Calculated properties

Q: What does r2SCAN give for Mn3RhS6 (space group R-3)?
A: The mean phonon frequency (Mn) is 180 cm-1, the mean phonon frequency (Rh) is 150 cm-1 and the mean phonon frequency (S) is 236 cm-1.

Q: What does r2SCAN give for Sr2Cu2ZrS5 (space group No. 12)?
A: The mean phonon frequency is 179 cm-1, the Debye temperature of the mean phonon frequency is 343 K, the widest phonon gap is 7 cm-1, the zero point energy is 33.3 meV/atom and the isochoric specific heat at 298 K is 0.418 J/(g K).

Task: estimate the r2SCAN result for Zr3N2 (space group R-3c).
Answer: field gradient Vzz (Zr) 7.32 ×10²¹ V/m², field gradient's asymmetry (Zr) 0.45, quadrupole coupling size (Zr) 31.2 MHz, highest NQR line (Zr) 9.01 MHz, field gradient Vzz (N) -0.61 ×10²¹ V/m² and field gradient's asymmetry (N) 0.00

Q: What does LDA (VWN)+U give for Rb2CuCrCl6 (space group No. 164) (parallel spin configuration)?
A: The net moment is 0.30 μB/atom.